Compound	Symmetry	Case	Functional	Remark	Computed largest gap near E<sub>F</sub> [eV]	Computed E<sub>gap</sub> (HOMO-LUMO) [eV]
ordered Ge<sub>0.75</sub>Si<sub>0.25</sub>C	#8	phosphorus replacing carbon (site 3 of 3), 1 out of 16	HSE06	-	0.374	0.000
MgLa2GeO6	R-3	Cd substituting for La, 1 in 6	PBEsol	doubtful: the moment doesn't fit the electron count, so bands are partly filled on this k-mesh	3.482	0.000
Al<sub>3</sub>As<sub>6</sub>B<sub>2</sub>Ga	#156	silicon replacing arsenic (site 3 of 6), 1 out of 24	DSH	-	0.655	0.000
Pb<sub>8</sub>S<sub>3</sub>Se<sub>3</sub>Te<sub>2</sub>	#6	-	LDA	-	0.385	0.385